First-principles data

* HfZr2Ir2In3 (Amm2): r²SCAN abs. cross section per particle volume (small sphere in water, 400–700 nm) 13 μm²/μm³, abs. cross section per particle volume (small sphere in water, 700–1350 nm) 4.1 μm²/μm³